[r2SCAN meta-GGA] stannite-type ZnAg₂GeS₄: total magnetic moment per formula unit = 0.00 μB
[HSE06 hybrid DFT] RhPtMnTa (space group No. 119): total magnetic moment per formula unit = 0.00 μB
[r²SCAN+rVV10] Co2FeSe4 (space group C2/m): total magnetic moment per formula unit = 0.00 μB
[r2SCAN meta-GGA] RhSrGe₃ (space group No. 107): total magnetic moment per formula unit = 0.00 μB
[DFT (PBE)] Ru₇Lu₄Ge₆ (space group No. 229): total magnetic moment per formula unit = 0.00 μB
[DFT (PBE)] NaP (sodium monophosphide) (space group No. 14): total magnetic moment per formula unit = 0.00 μB
[DFT (PBEsol)] Al₈IrNi₈Si₂ (space group No. 166): total magnetic moment per formula unit = 0.00 μB
[r²SCAN+U] WVCa₂O₆ (space group No. 12): total magnetic moment per formula unit = 0.00 μB
[r2SCAN meta-GGA] GaFeMn₄ (space group No. 38) (remark: the magnetic order is undecided): total magnetic moment per formula unit = 0.00 μB
[r2SCAN meta-GGA] V₄CoLiO₈ (space group No. 166): total magnetic moment per formula unit = 4.00 μB
[DFT (PBE)] Ni₃CoB₂ (space group No. 42) (remark: other calculations of this phase find no net moment): total magnetic moment per formula unit = 1.0 μB
[r²SCAN+rVV10] TcAu₇PbSb₇F₄₈ (space group No. 2) (remark: the magnetic order is undecided): total magnetic moment per formula unit = 3.00 μB
[HSE06 hybrid DFT] Al₂GaFe₃ (space group No. 123) (remark: other calculations of this phase find no net moment): total magnetic moment per formula unit = 5.21 μB
[r²SCAN+U] Ni4Ta2O9 (space group P-3c1): total magnetic moment per formula unit = 0.00 μB
[r2SCAN meta-GGA] HfSi (hafnium monosilicide) (space group No. 141): total magnetic moment per formula unit = 0.00 μB
[r2SCAN meta-GGA] W₂Ta₅CsSi₁₄N₂₈ (space group No. 6): total magnetic moment per formula unit = 0.00 μB
[r²SCAN+rVV10] Ni₃MoAs₃ (space group No. 55): total magnetic moment per formula unit = 0.00 μB
[r²SCAN+rVV10] Co₂La₂GeSi (space group No. 99) (remark: other calculations of this phase find no net moment): total magnetic moment per formula unit = 1.02 μB
[r²SCAN+rVV10] Pt₅Gd₃ (space group No. 189) (remark: the magnetic order is undecided): total magnetic moment per formula unit = 0.00 μB
[r2SCAN meta-GGA] UMgLi₂S₄ (space group No. 10): total magnetic moment per formula unit = 2.0 μB
[DFT-LDA] KRuBi2O6 (space group R3) (remark: another spin order may be lower): total magnetic moment per formula unit = 0.55 μB
[r2SCAN meta-GGA] TlPd₂Ca (space group No. 225): total magnetic moment per formula unit = 0.00 μB
[BLYP] Fe2Ni (space group I4/mmm): total magnetic moment per formula unit = 5.51 μB
[MS2] γ-Ni₃₁Si₁₂: total magnetic moment per formula unit = 0.00 μB
[r2SCAN meta-GGA] RbCoNbS3 (space group P21/m): total magnetic moment per formula unit = 0.00 μB
[r²SCANh] Ti₃Mg₂O₈ (space group No. 12): total magnetic moment per formula unit = 0.00 μB
[r²SCAN+rVV10] PbTlBaH (space group No. 156): total magnetic moment per formula unit = 0.00 μB
[DFT-LDA] L10 NiFe (space group P4/mmm): total magnetic moment per formula unit = 3.05 μB
[r2SCAN meta-GGA] rhombohedral perovskite cesium germanium iodide: total magnetic moment per formula unit = 0.00 μB
[r²SCAN+rVV10] MnW₂S₄Se₂ (space group No. 156) (remark: not the ground state): total magnetic moment per formula unit = 2.99 μB
[r²SCAN+U] CoKRbO₃ (space group No. 40): total magnetic moment per formula unit = 0.00 μB
[r2SCAN meta-GGA] U₂BC (space group No. 12): total magnetic moment per formula unit = 0.00 μB